Calculated properties

Q: What does HSE06 give for BaZrTi2O7 [C2]?
A: The mean distance from the Ba site to its 6 nearest neighbours is 2.704 Å.